Cs2GaSb2 in Pnma | r²SCAN+rVV10 | per-axis rms displacement of Cs atoms from equilibrium at 0 K: 0.054 Å | per-axis rms displacement of Ga atoms from equilibrium at 0 K: 0.049 Å | per-axis rms displacement of Sb atoms from equilibrium at 0 K: 0.046 Å
ScIn2AlO6 in R3 | DFT (r2SCAN) | per-axis rms displacement of Sc atoms from equilibrium at 0 K: 0.039 Å | per-axis rms displacement of In atoms from equilibrium at 0 K: 0.032 Å | per-axis rms displacement of Al atoms from equilibrium at 0 K: 0.043 Å | per-axis rms displacement of O atoms from equilibrium at 0 K: 0.052 Å
α-Li3Sb | DFT (r2SCAN) | per-axis rms displacement of Li atoms from equilibrium at 0 K: 0.102 Å | per-axis rms displacement of Sb atoms from equilibrium at 0 K: 0.041 Å
γ-LiFeO2 in I41/amd | r²SCAN+U | per-axis rms displacement of Li atoms from equilibrium at 0 K: 0.091 Å | per-axis rms displacement of Fe atoms from equilibrium at 0 K: 0.039 Å | per-axis rms displacement of O atoms from equilibrium at 0 K: 0.054 Å
EuMg2Bi2 in P-3m1 | r²SCAN+rVV10 | per-axis rms displacement of Eu atoms from equilibrium at 0 K: 0.041 Å | per-axis rms displacement of Mg atoms from equilibrium at 0 K: 0.062 Å | per-axis rms displacement of Bi atoms from equilibrium at 0 K: 0.036 Å
ordered Ba0.5Ca0.5Fe2O4 in P-31m | r²SCAN+U | per-axis rms displacement of Ba atoms from equilibrium at 0 K: 0.042 Å | per-axis rms displacement of Ca atoms from equilibrium at 0 K: 0.047 Å | per-axis rms displacement of Fe atoms from equilibrium at 0 K: 0.040 Å | per-axis rms displacement of O atoms from equilibrium at 0 K: 0.063 Å
Sr2P2Se6 in P2_1/c | r²SCAN+rVV10 | per-axis rms displacement of Sr atoms from equilibrium at 0 K: 0.048 Å | per-axis rms displacement of P atoms from equilibrium at 0 K: 0.047 Å | per-axis rms displacement of Se atoms from equilibrium at 0 K: 0.047 Å
MnTi2SbO8 in Cmmm | r²SCAN+U | per-axis rms displacement of Mn atoms from equilibrium at 0 K: 0.037 Å | per-axis rms displacement of Ti atoms from equilibrium at 0 K: 0.040 Å | per-axis rms displacement of Sb atoms from equilibrium at 0 K: 0.029 Å | per-axis rms displacement of O atoms from equilibrium at 0 K: 0.054 Å